An indium antisite on the bismuth site (InBi) in monoclinic Bi3InMo2O12 [C2/c] (site 4e at 0 0.16 0.25) was studied in r2SCAN with HSE06 band edges, where its Ec − ε(4+/3+) equals 3.56 eV, its ε(0/1-) − Ev equals 3.08 eV, its Ec − ε(0/1-) equals 0.87 eV, its ε(1-/2-) − Ev equals 3.32 eV and its Ec − ε(1-/2-) equals 0.64 eV.
Within DFT (r2SCAN), monoclinic SrAu4In5 [C2/m] is found to have a dNN(Au–In) of 2.71 Å and a dNN(Sr–Au) of 3.23 Å.
Within r2SCAN+rVV10 shifted to the HSE06 gap, monoclinic CsCoRhSe3 [P21/m] is found to have a refractive index n (λ → ∞) of 2.88, an ε_inf of 8.30, an optical constant n at 589 nm of 3.48, a birefringence in the long-wavelength limit of 0.559, a refractive-index anisotropy at 589 nm of 1.039 and a direct-transition absorption onset at α = 1 × 10⁴ cm⁻¹ of 1.96 eV.
RbMgScBr6 [P-31c] was studied in r2SCAN+rVV10, where its V/N equals 34.0 Å³ per atom.
tetragonal La6ZnIn [I4/mmm] was studied in DFT (r2SCAN), where its elastic constant C11 equals 53.3 GPa, its elastic constant C12 equals 24.3 GPa, its elastic constant C13 equals 26.8 GPa, its elastic constant C33 equals 42.1 GPa, its elastic constant C44 equals 31.5 GPa and its elastic constant C66 equals 17.5 GPa.
monoclinic Ba2Bi2O2Se3 [C2/m] was studied in r2SCAN+rVV10, where its shear modulus of elasticity equals 24.8 GPa, its Young's modulus equals 62.6 GPa, its negative ratio of transverse to axial strain equals 0.26, its crystal density equals 6.74 g/cc, its bulk modulus (K) equals 42.1 GPa and its universal elastic anisotropy index equals 0.46.
Within r2SCAN with spin–orbit coupling, holes in tetragonal HgAu2F8 [P4/mcc] is found to have a maximum PF/τ at 300 K of 11 ×10¹⁰ W/(m K² s), a maximum PF/τ at 600 K of 17 ×10¹⁰ W/(m K² s) and a maximum PF/τ at 900 K of 17 ×10¹⁰ W/(m K² s).
Within DFT (r2SCAN), tetragonal MgRuSi [P4/nmm] is found to have an E_f of -0.51 eV atom⁻¹.